{"formula": "Ti6ZnAl", "sg": "Pm-3", "xc": "HSEsol", "calculated Eg [eV]": 0.0}